DFT results

Formula	Symmetry	System	Functional	Strain-induced change in total energy [meV atom⁻¹]	Longitudinal stress in uniaxial tension (+) or compression (−) [GPa]
Sc2PdSi2	C2/m	uniaxially strained by +2.4% along [001], zero transverse strain	PET-OMAD-S (machine-learned potential)	5.340	4.109